First-principles data

We ran r2SCAN+rVV10 on K2CaCd2S4 (space group C2/m) and found that its n-type DOS effective mass is 0.31 m0, its effective DOS Nc (T = 300 K) is 4.3e+18 cm⁻³, its energy separation to the next conduction band is 1.27 eV, its hole effective mass is 1.1 m0, its DOS effective mass m*_DOS (holes) is 2.6 m0 and its effective density of states in the valence band at 300 K is 1e+20 cm⁻³.